We ran r²SCAN on SrYPt10 (Pmmm) and found that its D(EF) is 0.65 per eV per atom.
When C10H6Cl4GaNSe2 (P-1) is calculated with r2SCAN+rVV10, the energy above the convex hull is 221 meV/atom, the atomisation energy per atom is 4.80 eV atom⁻¹ and the density is 2.41 g/cm^3.
We ran HSE on the V_N–As_N center in wurtzite gallium(III) nitride and found that its metastable ε(3+/2+) − Ev is 0.50 eV, its metastable Ec − ε(3+/2+) is 2.69 eV, its metastable ε(2+/1+) − Ev is 0.43 eV and its metastable Ec − ε(2+/1+) is 2.77 eV.
When a random solid solution of SrMo0.25Cr0.75O4 (I41/a) is calculated with r²SCAN, the mixing energy is 3.4 meV/atom, the interaction parameter Ω is 0.107 eV per shared site, the density is 4.22 g/cm^3 and the departure of the cell volume from Vegard's law (positive if larger) is 0.2 %.
When Sc3CoAl3Si2 (P-62m) is calculated with GGA-PBEsol, the electron-phonon resistivity at 300 K is 30.0 micro-ohm cm.
When Ba2CuAu3Ge4 (P-4m2) is calculated with r²SCAN, the real part of the dielectric function at 633 nm is -4.1 and the ε″(633 nm) is 13.
We ran r2SCAN+rVV10 on Th5PSe4 (I4/mmm) and found that its wavelength of the dip in R(λ) is 440 nm and its dip reflectance is 16 %.
We ran r2SCAN+U+rVV10 on NaPbCu2Cl6 (P1) and found that its Drude plasma energy ħΩ_p is 1.01 eV, its rms Fermi velocity ⟨v_F²⟩^(1/2) is 2.60 ×10⁵ m/s, its ρλ is 132 ×10⁻¹⁶ Ω m², its lowest Drude plasma frequency is 0.56 eV, its maximum plasma energy ħω_p is 1.53 eV and its best-axis ρλ is 63.8 ×10⁻¹⁶ Ω m².
We ran r²SCAN on CaPtGeSi (Cmcm) and found that its single-crystal elastic constant C11 is 135 GPa, its single-crystal elastic constant C12 is 67.6 GPa, its single-crystal elastic constant C13 is 54.3 GPa, its single-crystal elastic constant C22 is 174 GPa, its single-crystal elastic constant C23 is 96.5 GPa and its single-crystal elastic constant C33 is 142 GPa.
When Zr3NiIrCuAl3 (P-6) is calculated with r²SCAN, the single-crystal elastic constant C11 is 243 GPa, the single-crystal elastic constant C12 is 76.1 GPa, the single-crystal elastic constant C13 is 130 GPa, the single-crystal elastic constant C33 is 188 GPa and the single-crystal elastic constant C44 is 105 GPa.
We ran r²SCAN on Cu11O3 (I-4m2) (remark: the magnetic order is undecided) and found that its maximum local magnetic moment is 0.15 μB, its saturation magnetization is 0.02 T, its magnitude of the spin polarisation of the Fermi-level density of states is 1 % and its E(lowest non-FM order) − E(FM) is 2 meV per magnetic atom.
When RbK2Bi3S6 (P-3m1) is calculated with r2SCAN+rVV10, the G-modulus is 26 GPa and the Young's modulus E is 66 GPa.